| formula | space group | case | method | result | lab value |
|---|---|---|---|---|---|
| cubic PuMg₂ | Fd-3m | - | DFT-PBEsol | mass density 6.582 g cm⁻³; average nearest-neighbor distance 3.137 Å; unit-cell edge length a 8.391 Å; ⟨d⟩ from the Mg site to its 6 NNs 2.967 Å | PuMg2 (CaF2 type, Fm-3m): density 4.83 g/cm³ (X-ray) |
| rhombohedral Al₂(CN₂)₃ | R-3c | Alᵢ defect | r2SCAN with HSE06 band edges | unpaired electron number in the q = +3 state 0.00; unpaired electron number in the q = +2 state 1; unpaired electron number in the q = +1 state 0.00; unpaired electron number in the q = -1 state 0.00; unpaired electron number in the q = -3 state 0.00 | - |
| LiI(110)/InAs(110) interface, lattice match 2 | - | - | r2SCAN+rVV10 | work of separation 0.587 J m⁻²; closest atomic contact across the interface 2.69 Å; interface dipole -0.365 eV | - |
| rhombohedral Ge₄C(11-20) slab | R-3m | 7.4 Å thick film | vdW-DF2 | electronic density of states near the Fermi level (within about 0.2 eV) 0.366 states/eV per atom | - |